Simulation summary

Task: estimate the HSE with spin-orbit coupling, exact exchange interpolated by composition result for AlIn3Sb4 (ε = −0.6%).
Answer: height of the lowest X or L valley 0.339 eV